Simulation summary

Q: What does r2SCAN with HSE06 band edges give for Fe on Tb's site in TbBi2O4Br (P4/mmm)?
A: The ZPL (e⁻ capture at q = +1) is 1.87 eV, the Franck–Condon shift for electron capture at charge +1 is 1.54 eV, the mean phonon energy ħω for electron capture at q = +1 is 56 meV and the classical electron capture barrier ΔE<sub>b</sub> (initial charge +1) is 0.02 eV.

Task: estimate the r2SCAN result for a dilute solid solution of selenium in bcc tungsten.
Answer: E<sub>sol</sub>(Se_W) 2.80 eV, ΔH<sub>sol</sub>(Se on W site) at saturation 3.71 eV and ΔV per Se-for-W substitution -0.1 Å3

Q: What does r2SCAN+U give for orthorhombic CaNiOs<sub>2</sub>O<sub>8</sub> (Cmmm)?
A: The plasma frequency is 2.12 eV, the v<sub>F</sub>,rms is 2.75 ×10⁵ m/s, the ρ<sub>0</sub> × λ is 33.3 ×10⁻¹⁶ Ω m², the minimum plasma energy ħω_p is 0.71 eV, the highest plasma frequency ω<sub>p</sub> in any direction is 3.00 eV and the ρλ along the most favorable axis is 19.8 ×10⁻¹⁶ Ω m².

Q: What does r2SCAN with spin–orbit coupling give for MgAgSb (F-43m) (remark: The undoped crystal's own electrons and holes change the coefficient by 10 μV/K or more up to 10²¹ per cm³ at 300 K, up to 10²¹ at 600 K and up to 10²¹ at 900 K, and the second set's often at heavier doping and lower temperature too. Those values hang on the overlap, and on giving electrons and holes the same relaxation time. r2SCAN can close a real gap. HSE06 gives these bands no gap)?
A: The intrinsic carrier density at 300 K is 5.8e+20 per cm³, the intrinsic carrier density at 600 K is 6e+20 per cm³ and the intrinsic carrier density at 900 K is 6.3e+20 per cm³.

Task: estimate the r2SCAN+rVV10 result for monoclinic Na<sub>4</sub>CaGe<sub>2</sub>Se<sub>6</sub> (C2).
Answer: splitting of the top two valence bands 0.10 eV

Task: estimate the HSE06 result for SrIr3Ga2 (P6/mmm).
Answer: atomic volume 18 Å³/atom

Task: estimate the HSE06 result for 6H hexagonal perovskite Ba<sub>3</sub>Cr<sub>2</sub>MoO<sub>9</sub>.
Answer: calculated bandgap energy 2.5 eV

Q: What does r2SCAN give for hexagonal Sr<sub>5</sub>In<sub>5</sub>Sn (P-6m2)?
A: The real dielectric function ε<sub>1</sub>(633 nm) is -2.5 and the imaginary permittivity ε″ at 633 nm is 21.